Simulation summary

According to r2SCAN, ZrNbMoN5 [P21/c] has a heat of formation of -0.99 eV atom⁻¹.
At the r2SCAN level, orthorhombic Sc2Ni3 [Immm, #71] shows a heat of formation of -0.42 eV atom⁻¹.